1. monoclinic TaLi3O4(100) (P2/c, No. 13), a half layer of Li termination above 2 O, from the bulk band edges: HSE06 surface ionization potential (IP) 6.75 eV
2. tetragonal Mg2GeSe4 (I-42m, No. 121), T = 600 K: r²SCAN+rVV10 lattice component of thermal conductivity (κ_l) 1.9 W/(m·K), phonon thermal conductivity of the isotopically pure crystal 1.9 W/(m·K), lattice thermal conductivity of a polycrystal with 100 nm grains 1.5 W/(m·K), phonon thermal diffusivity 1.3 mm²/s, constant-volume volumetric heat capacity ρc_v 1.50 MJ/(m³ K), anharmonic phonon linewidth as a percentage of phonon frequency (weighted by heat capacity) 2.9
3. ZrTiRh2Sb2 (Pm): HSE06 calculated band gap 1.49 eV
4. cubic Laves phase Ru2La: PET-OMat (a learned potential that was trained on PBE), at its own relaxed structure and not DFT's ΔE_f -0.09 eV atom⁻¹